Calculated properties

According to r2SCAN meta-GGA, La3Ir2 (P-3m1) has a mean Bader effective charge Q_B of La of 1.30 e and a mean Bader effective charge Q_B of Ir of -1.95 e.
At the r2SCAN meta-GGA level, Mg2Pd4InSb (R-3m, No. 166) shows a mean Bader effective charge Q_B of Mg of 1.62 e, a mean Bader effective charge Q_B of Pd of -0.93 e, a mean Bader effective charge Q_B of In of 0.42 e and a mean Bader effective charge Q_B of Sb of 0.06 e.
According to r²SCAN+U, CoGeO3 (C2/c) has a mean Bader effective charge Q_B of Co of 1.45 e, a mean Bader effective charge Q_B of Ge of 2.45 e and a mean Bader effective charge Q_B of O of -1.30 e.
At the r2SCAN meta-GGA level, Ca12Cu6Ga (Im-3, No. 204) shows a mean Bader effective charge Q_B of Ca of 1.19 e, a mean Bader effective charge Q_B of Cu of -1.70 e and a mean Bader effective charge Q_B of Ga of -2.92 e.
According to r2SCAN meta-GGA, L12 TmAl3 has a mean Bader effective charge Q_B of Tm of 1.13 e and a mean Bader effective charge Q_B of Al of -0.38 e.
At the r2SCAN meta-GGA level, LiHfAu (P4/nmm) shows a mean Bader effective charge Q_B of Li of 0.85 e and a mean Bader effective charge Q_B of Au of -1.72 e.
According to r2SCAN meta-GGA, Mo2Fe21B6 (Fm-3m, No. 225) has a mean Bader effective charge Q_B of Mo of 0.52 e, a mean Bader effective charge Q_B of Fe of 0.20 e and a mean Bader effective charge Q_B of B of -0.87 e.
At the r2SCAN meta-GGA level, La2Ag3Zn4Ga (P-4m2, No. 115) shows a mean Bader effective charge Q_B of La of 1.56 e, a mean Bader effective charge Q_B of Ag of -0.74 e, a mean Bader effective charge Q_B of Zn of -0.13 e and a mean Bader effective charge Q_B of Ga of -0.37 e.
At the r2SCAN meta-GGA level, La2Rh2Au (P4/mbm, No. 127) shows a mean Bader effective charge Q_B of La of 1.42 e, a mean Bader effective charge Q_B of Rh of -0.96 e and a mean Bader effective charge Q_B of Au of -0.91 e.
At the r2SCAN meta-GGA level, Ca8PdAg2 (Cm, No. 8) shows a mean Bader effective charge Q_B of Ca of 1.06 e, a mean Bader effective charge Q_B of Pd of -3.01 e and a mean Bader effective charge Q_B of Ag of -2.73 e.
According to r²SCAN+rVV10, CaMg2BiP (P3m1, No. 156) has a mean Bader effective charge Q_B of Ca of 1.44 e, a mean Bader effective charge Q_B of Mg of 1.57 e, a mean Bader effective charge Q_B of Bi of -2.22 e and a mean Bader effective charge Q_B of P of -2.37 e.
At the r2SCAN meta-GGA level, PdCu6 (R-3m, No. 166) shows a mean Bader effective charge Q_B of Pd of -0.40 e and a mean Bader effective charge Q_B of Cu of 0.07 e.